DFT results

formula  symmetry  theory  refractive index perpendicular to the c axis at 589 nm  index of refraction for c-polarized light (589 nm)
TlScSe2  R-3m  r2SCAN+rVV10 shifted to the HSE06 gap  3.16  3.36